First-principles data

| compound | symmetry | functional | r2SCAN orbital moment on the atom with the largest magnetic moment [Bohr magnetons] |
|---|---|---|---|
| Bi2Mn | P-3m1 | r2SCAN with spin-orbit coupling in second variation | 0.060 |